{"formula": "orthorhombic FeB (110)/cubic PbS (100) interface", "xc": "r2SCAN+rVV10", "minimum atom–atom distance between film and substrate [Å]": 1.89, "interface dipole potential step ΔV [eV]": 0.794}
{"formula": "AlMgBa", "sg": "I4/mmm", "xc": "r2SCAN", "abs(C_Q) for Mg [MHz]": 6.71, "highest ν_NQR(Mg) [MHz]": 1.87, "main component V_zz of the EFG tensor at Al [×10²¹ V/m²]": 0.99, "η of the EFG at Al": 0.00, "abs(C_Q) for Al [MHz]": 3.49, "highest ν_NQR(Al) [MHz]": 1.05}